Calculated properties

Q: What does PBEsol+DMFT give for intermetallic CrMoNi8 in P4/m?
A: The Sommerfeld constant is 48.19 mJ/(mol K²).

Task: estimate the PBEsol+DMFT result for intermetallic Ru4PtAl5 in P4/mmm.
Answer: Sommerfeld constant 18.61 mJ/(mol K²)

Q: What does DFT (r2SCAN) give for the lanthanum platinum silicide La2Pt3Si in Pmm2?
A: The energy above the hull (EAH) is 39 meV per atom, the cohesive energy is 6.14 eV per atom, the N(E_F) is 0.53 per eV per atom, the band-structure Sommerfeld coefficient γ_band is 7.56 mJ/(mol K²), the mass density is 11.01 g/cc and the energy of formation including the spin-orbit interaction is -1.179 eV per atom.

Task: estimate the r²SCAN with the coupling to phonons result for molybdenum monoboride in P21/m (spin-orbit: if heavy).
Answer: Sommerfeld constant from r2SCAN with any spin-orbit coupling correction included 5.03 mJ/(mol K²)
When MoB (phase not stated) is measured, the Sommerfeld coefficient is 2.32 mJ/(mol K²).

Q: What does DFT (r2SCAN) give for Cu2MnGaSe4 in I-4?
A: The phonon contribution to the entropy (T = 50 K) is 40.8 J/(mol K), the phonon contribution to the entropy (T = 100 K) is 110.4 J/(mol K), the phonon contribution to the entropy (T = 200 K) is 220.8 J/(mol K), the phonon contribution to the entropy (T = 298 K) is 294.4 J/(mol K), the phonon contribution to the entropy (T = 600 K) is 429.6 J/(mol K) and the phonon contribution to the entropy (T = 1000 K) is 531.2 J/(mol K).

Task: estimate the DFT (r2SCAN) result for intermetallic Ca2Ni5Cu5 in Pmmm.
Answer: energy above the hull (EAH) 2 meV per atom, cohesive energy 4.01 eV per atom, N(E_F) 0.47 per eV per atom, band-structure Sommerfeld coefficient γ_band 13.3 mJ/(mol K²) and mass density 6.89 g/cc

Task: estimate the DFT (r2SCAN) result for La5Au in Cm.
Answer: energy above the hull (EAH) 42 meV per atom, cohesive energy 4.12 eV per atom, N(E_F) 1.05 per eV per atom, band-structure Sommerfeld coefficient γ_band 14.88 mJ/(mol K²), mass density 7.12 g/cc and energy of formation including the spin-orbit interaction -0.280 eV per atom

Task: estimate the DFT (r2SCAN) result for intermetallic Sr2Mg3Zn4 in Cmce.
Answer: energy above the hull (EAH) 71 meV per atom, cohesive energy 1.74 eV per atom, N(E_F) 0.47 per eV per atom, band-structure Sommerfeld coefficient γ_band 9.90 mJ/(mol K²) and mass density 3.98 g/cc

Q: What does PBEsol+DMFT give for TiFeSi in Pnma?
A: The Sommerfeld constant is 2.919 mJ/(mol K²).

Task: estimate the r²SCAN+U+rVV10 result for Tl2Cu3(AsF6)F6 in R-3m.
Answer: energy above the hull (EAH) 84 meV per atom, N(E_F) 0.37 per eV per atom, band-structure Sommerfeld coefficient γ_band 15.8 mJ/(mol K²), mass density 5.37 g/cc and energy of formation including the spin-orbit interaction -1.947 eV per atom

Task: estimate the DFT (r2SCAN) result for intermetallic MgIn6Bi in C2/m.
Answer: cohesive energy 2.29 eV per atom, N(E_F) 0.38 per eV per atom, band-structure Sommerfeld coefficient γ_band 7.12 mJ/(mol K²), mass density 6.67 g/cc and energy of formation including the spin-orbit interaction 0.008 eV per atom

Q: What does DFT (r2SCAN) give for Hf2Ni3AuAl2 in P3m1?
A: The energy above the hull (EAH) is 2 meV per atom, the cohesive energy is 5.31 eV per atom, the N(E_F) is 0.23 per eV per atom, the band-structure Sommerfeld coefficient γ_band is 4.32 mJ/(mol K²), the mass density is 10.73 g/cc and the energy of formation including the spin-orbit interaction is -0.664 eV per atom.